Q: What does the Bethe-Salpeter equation (on r²SCAN's bands) give for hexagonal YGaO3 (P63cm)?
A: The lowest singlet exciton binding energy from the Bethe–Salpeter equation is 0.342 eV, the splitting between the lowest singlet and the lowest bright exciton is 128 meV, the energy of the first non-dark singlet exciton relative to the lowest singlet is 128 meV, the total oscillator strength of the lowest bright exciton is 0.48 per nm³, the polarization-maximized oscillator strength of the lowest bright excitonic transition is 1.4 per nm³ and the singlet–triplet exchange splitting of the lowest exciton is 68.1 meV.

Task: estimate the the Bethe-Salpeter equation (on r²SCAN's bands) result for geikielite (magnesium titanate) (R3̄).
Answer: lowest singlet exciton binding energy from the Bethe–Salpeter equation 1.126 eV, singlet–triplet exchange splitting of the lowest exciton 240.6 meV, polarization-maximized oscillator strength of the lowest bright excitonic transition 4.4 per nm³, total oscillator strength of the lowest bright exciton 2.94 per nm³, energy of the first non-dark singlet exciton relative to the lowest singlet 11 meV and E(first bright exciton) − E(S_1) 11 meV

Task: estimate the the Bethe-Salpeter equation (on r²SCAN's bands) result for orthorhombic K₂(NO₃)(N₃) (Pmc2₁).
Answer: lowest singlet exciton binding energy from the Bethe–Salpeter equation 2.972 eV, energy of the first non-dark singlet exciton relative to the lowest singlet 2528 meV and singlet–triplet exchange splitting of the lowest exciton 412.5 meV